Computed values

r²SCAN run on half-Heusler TiNiSb finished: Ti spin magnetic moment ms = 0.00 Bohr magnetons